{"compound": "tetragonal AgIn₂SbTe₂", "space_group": "I4̄m2", "method": "r2SCAN+rVV10", "unit-cell volume [Å³]": 406.6, "number of atoms in the cell": 12, "volume per atom [Å³]": 33.88}
{"compound": "trigonal CdZn₇S₄Se₄", "space_group": "P3m1", "method": "r2SCAN", "unit cell volume [Å³]": 348.8, "number of atoms in the cell": 16, "volume per atom [Å³]": 21.80}
{"compound": "Sr2Ag2Zn", "space_group": "C2/m", "method": "HISS", "unit cell volume [Å³]": 282.7, "number of atoms in the cell": 10}
{"compound": "monoclinic KTl₂VF₆", "space_group": "P2₁/c", "method": "r2SCAN+U", "conventional cell volume (20 atoms) [Å³]": 351.8}
{"compound": "orthorhombic W₅O₁₂F₂", "space_group": "Cmmm", "method": "r2SCAN", "cell volume V [Å³]": 529.3, "number of formula units Z": 2, "volume per atom [Å³]": 13.93}
{"compound": "orthorhombic In₅GaP₆", "space_group": "C222", "method": "r2SCAN", "unit cell volume [Å³]": 594.3, "number of atoms in the cell": 24, "volume per atom [Å³]": 24.76}
{"compound": "PuZnGa", "space_group": "Imma", "method": "PBEsol", "cell volume (12 atoms) [Å³]": 216.0, "volume per atom [Å³]": 18.00}
{"compound": "trigonal Li₂HfN₂", "space_group": "P3̄m1", "method": "PBEsol", "unit cell volume [Å³]": 48.77, "number of atoms in the cell": 5}
{"compound": "cubic Nb₃Rh", "space_group": "Fm3̄m", "method": "PET-OMat-S (machine-learned potential)", "unit-cell volume [Å³]": 273.6, "number of atoms in the cell": 16, "volume per atom [Å³]": 17.10}
{"compound": "GeSiS4", "space_group": "I-4", "method": "r2SCAN", "volume of the unit cell [Å³]": 279.4, "number of formula units Z": 2, "volume per atom [Å³]": 23.28}
{"compound": "Y2RuSi", "space_group": "Amm2", "method": "WC", "unit-cell volume (Z = 2) [Å³]": 169.8}
{"compound": "wurtzite InAs", "space_group": "P63mc", "method": "PET-MAD-S 1.6 (machine-learned potential)", "conventional cell volume (4 atoms) [Å³]": 113.7}
{"compound": "cubic LaYMgAl", "space_group": "F4̄3m", "method": "r2SCAN", "unit cell volume [Å³]": 433.4, "number of atoms in the cell": 16, "volume per atom [Å³]": 27.09}
{"compound": "cubic CdTe₂", "space_group": "Pa3̄", "method": "r2SCAN+rVV10", "unit cell volume (Z = 4) [Å³]": 369.1}
{"compound": "rhombohedral GeSi₈C", "space_group": "R3m", "method": "r2SCAN", "unit cell volume (hexagonal axes, Z = 3) [Å³]": 552.9}
{"compound": "tetragonal AgMnS₂", "space_group": "I4̄2d", "method": "r2SCAN", "unit cell volume (16 atoms) [Å³]": 345.4}
{"compound": "FeB-type lanthanum monosilicide", "method": "PET-MAD-S 1.6 (machine-learned potential)", "unit cell volume (Z = 4) [Å³]": 203.9}
{"compound": "orthorhombic PrGeBi", "space_group": "Cmcm", "method": "r2SCAN+rVV10", "volume of the conventional unit cell (12 atoms) [Å³]": 328.7, "volume per atom [Å³]": 27.39}
{"compound": "monoclinic C₁₀H₁₀N₂", "space_group": "P2₁", "method": "r2SCAN+rVV10", "cell volume [Å³]": 400.0, "number of formula units Z": 2}
{"compound": "rhombohedral Zn₂GaIn₃O₈", "space_group": "R3̄m", "method": "PET-OMat-S (machine-learned potential)", "cell volume V (hexagonal axes) [Å³]": 531.2, "number of formula units Z": 3, "volume per atom [Å³]": 12.65}
{"compound": "rhombohedral CuZnTeI", "space_group": "R3m", "method": "HSE06", "volume of the unit cell (hexagonal axes) [Å³]": 346.2, "number of atoms in the cell": 12}
{"compound": "Sr3Cu2Ag4", "space_group": "C2/m", "method": "r2SCAN", "cell volume [Å³]": 452.9, "number of formula units Z": 2}
{"compound": "rhombohedral Pt₂NiTi₃", "space_group": "R3m", "method": "PET-OMat-S (machine-learned potential)", "unit-cell volume (hexagonal axes) [Å³]": 324.7, "number of atoms in the cell": 18, "volume per atom [Å³]": 18.04}
{"compound": "tetragonal SrRhC₂", "space_group": "P4₁", "method": "r2SCAN", "conventional cell volume [Å³]": 246.2, "number of formula units Z": 4}